titanyl sulfate (TiO(SO4)) in C2/c, No. 15, free carriers (electrons) by HSE06+SOC -> Seebeck coefficient at 600 K (doping 1e+18 per cm³) -759 μV/K, Seebeck coefficient at 600 K (doping 1e+19 per cm³) -561 μV/K, Seebeck coefficient at 600 K (doping 1e+20 per cm³) -365 μV/K, Seebeck coefficient at 600 K (doping 1e+21 per cm³) -182 μV/K
SrCaZnP2 in Cmc21, No. 36, free carriers (electrons) by r2SCAN+SOC (remark: The undoped crystal's own electrons and holes change the coefficient by 10 μV/K or more up to 10¹⁸ per cm³ at 600 K and up to 10¹⁹ at 900 K, and the second set's often at heavier doping and lower temperature too. Those values hang on the gap, and on giving electrons and holes the same relaxation time. r2SCAN usually makes a gap too narrow. HSE06 gives these bands a gap of 0.99 eV) -> Seebeck coefficient at 600 K (doping 1e+18 per cm³) -523 μV/K, Seebeck coefficient at 600 K (doping 1e+19 per cm³) -370 μV/K, Seebeck coefficient at 600 K (doping 1e+20 per cm³) -174 μV/K, Seebeck coefficient at 600 K (doping 1e+21 per cm³) -32 μV/K
AlTa3(PO4)6 in R3, No. 146, mobile holes (h⁺) by r2SCAN+SOC (remark: The holes are so heavy that they may hop rather than move in bands, which the calculation assumes) -> Seebeck coefficient at 600 K (doping 1e+18 per cm³) 790 μV/K, Seebeck coefficient at 600 K (doping 1e+19 per cm³) 591 μV/K, Seebeck coefficient at 600 K (doping 1e+20 per cm³) 393 μV/K, Seebeck coefficient at 600 K (doping 1e+21 per cm³) 197 μV/K
Ca3SnH2 in Cmcm, No. 63, free carriers (electrons) by r2SCAN+SOC (remark: The undoped crystal's own electrons and holes change the coefficient by 10 μV/K or more up to 10¹⁸ per cm³ at 600 K and up to 10¹⁹ at 900 K, and the second set's often at heavier doping and lower temperature too. Those values hang on the gap, and on giving electrons and holes the same relaxation time. r2SCAN usually makes a gap too narrow. HSE06 gives these bands a gap of 0.51 eV) -> Seebeck coefficient at 600 K (doping 1e+18 per cm³) -266 μV/K, Seebeck coefficient at 600 K (doping 1e+19 per cm³) -262 μV/K, Seebeck coefficient at 600 K (doping 1e+20 per cm³) -103 μV/K
Ba2OTe in P4/nmm, No. 129, free carriers (electrons) by r2SCAN+SOC -> Seebeck coefficient at 600 K (doping 1e+18 per cm³) -479 μV/K, Seebeck coefficient at 600 K (doping 1e+19 per cm³) -284 μV/K, Seebeck coefficient at 600 K (doping 1e+20 per cm³) -114 μV/K
C10H10LiNO3 in C2, No. 5, free carriers (electrons) by HSE06+SOC -> Seebeck coefficient at 600 K (doping 1e+18 per cm³) -756 μV/K, Seebeck coefficient at 600 K (doping 1e+19 per cm³) -557 μV/K, Seebeck coefficient at 600 K (doping 1e+20 per cm³) -358 μV/K, Seebeck coefficient at 600 K (doping 1e+21 per cm³) -150 μV/K
orthorhombic copper(II) sulfide, free carriers (electrons) by HSE06+SOC -> Seebeck coefficient at 600 K (doping 1e+18 per cm³) 10 μV/K, Seebeck coefficient at 600 K (doping 1e+19 per cm³) 10 μV/K, Seebeck coefficient at 600 K (doping 1e+20 per cm³) 11 μV/K, Seebeck coefficient at 600 K (doping 1e+21 per cm³) 14 μV/K
RhV3O9 in C2/c, No. 15, free carriers (electrons) by HSE06+SOC -> Seebeck coefficient at 600 K (doping 1e+18 per cm³) -648 μV/K, Seebeck coefficient at 600 K (doping 1e+19 per cm³) -451 μV/K, Seebeck coefficient at 600 K (doping 1e+20 per cm³) -263 μV/K, Seebeck coefficient at 600 K (doping 1e+21 per cm³) -114 μV/K
HfSiTe in P4/nmm, electrons by r2SCAN+SOC (remark: The undoped crystal's own electrons and holes change the coefficient by 10 μV/K or more up to 10²¹ per cm³ at 300 K, up to 10²¹ at 600 K and up to 10²¹ at 900 K, and the second set's often at heavier doping and lower temperature too. Those values hang on the overlap, and on giving electrons and holes the same relaxation time. r2SCAN can close a real gap. HSE06 gives these bands no gap) -> Seebeck coefficient at 600 K (doping 1e+20 per cm³) -4 μV/K, Seebeck coefficient at 600 K (doping 1e+21 per cm³) 0 μV/K
C4H6ClCuN10 in P2/c, No. 13, mobile holes (h⁺) by r2SCAN+SOC (remark: The undoped crystal's own electrons and holes change the coefficient by 10 μV/K or more up to 10¹⁸ per cm³ at 300 K, up to 10²⁰ at 600 K and up to 10²⁰ at 900 K, and the second set's often at heavier doping and lower temperature too. Those values hang on the gap, and on giving electrons and holes the same relaxation time. r2SCAN usually makes a gap too narrow. HSE06 gives these bands a gap of 1.34 eV; The holes are so heavy that they may hop rather than move in bands, which the calculation assumes) -> Seebeck coefficient at 600 K (doping 1e+18 per cm³) 230 μV/K, Seebeck coefficient at 600 K (doping 1e+19 per cm³) 287 μV/K, Seebeck coefficient at 600 K (doping 1e+20 per cm³) 340 μV/K, Seebeck coefficient at 600 K (doping 1e+21 per cm³) 147 μV/K
GaSiS3 in P-31m, No. 162, free carriers (electrons) by r2SCAN+SOC -> Seebeck coefficient at 600 K (doping 1e+18 per cm³) -638 μV/K, Seebeck coefficient at 600 K (doping 1e+19 per cm³) -440 μV/K, Seebeck coefficient at 600 K (doping 1e+20 per cm³) -247 μV/K, Seebeck coefficient at 600 K (doping 1e+21 per cm³) -90 μV/K
Si7C in P-43m, electrons by HSE06+SOC -> Seebeck coefficient at 600 K (doping 1e+18 per cm³) -43 μV/K, Seebeck coefficient at 600 K (doping 1e+19 per cm³) -173 μV/K, Seebeck coefficient at 600 K (doping 1e+20 per cm³) -80 μV/K
ScCuSi in P-62m, No. 189, free carriers (electrons) by HSE06+SOC -> Seebeck coefficient at 600 K (doping 1e+18 per cm³) -16 μV/K, Seebeck coefficient at 600 K (doping 1e+19 per cm³) -16 μV/K, Seebeck coefficient at 600 K (doping 1e+20 per cm³) -16 μV/K, Seebeck coefficient at 600 K (doping 1e+21 per cm³) -9 μV/K
lead(IV) sulfide (PbS2) in I4/mcm, No. 140, free carriers (electrons) by HSE06+SOC -> Seebeck coefficient at 600 K (doping 1e+18 per cm³) -189 μV/K, Seebeck coefficient at 600 K (doping 1e+19 per cm³) -286 μV/K, Seebeck coefficient at 600 K (doping 1e+20 per cm³) -124 μV/K
calcium scandate (CaSc2O4) in Cmcm, No. 63, mobile holes (h⁺) by r2SCAN+SOC -> Seebeck coefficient at 600 K (doping 1e+18 per cm³) 727 μV/K, Seebeck coefficient at 600 K (doping 1e+19 per cm³) 529 μV/K, Seebeck coefficient at 600 K (doping 1e+20 per cm³) 332 μV/K, Seebeck coefficient at 600 K (doping 1e+21 per cm³) 148 μV/K
Ba2YInTe5 in Cmc21, electrons by r2SCAN+SOC (remark: The undoped crystal's own electrons and holes change the coefficient by 10 μV/K or more up to 10¹⁸ per cm³ at 900 K, and the second set's often at heavier doping and lower temperature too. Those values hang on the gap, and on giving electrons and holes the same relaxation time. r2SCAN usually makes a gap too narrow. HSE06 gives these bands a gap of 1.14 eV) -> Seebeck coefficient at 600 K (doping 1e+18 per cm³) -470 μV/K, Seebeck coefficient at 600 K (doping 1e+19 per cm³) -278 μV/K, Seebeck coefficient at 600 K (doping 1e+20 per cm³) -115 μV/K